Calculated properties

Compound, Symmetry, Method, Remark, Result
Cd6OS5, P-4m2, r2SCAN+rVV10, -, volumetric mass density 5.08 g/cc; energy above the lowest-energy combination of other phases 44 meV atom⁻¹; cohesive energy 3.01 eV/atom
CdAlSbTe, R3m, r2SCAN+rVV10, -, volumetric mass density 5.11 g/cc; energy above the lowest-energy combination of other phases 15 meV atom⁻¹; cohesive energy 2.96 eV/atom
glassy 56.5SiO2–30.5MgO–13Al2O3 (mol%), -, r2SCAN+rVV10, a learned potential made the glass, specific mass 2.69 g/cc
CaHg3Cd3O7HCl, C2/m, r2SCAN+rVV10, -, volumetric mass density 7.54 g/cc; energy above the lowest-energy combination of other phases 49 meV atom⁻¹; cohesive energy 3.22 eV/atom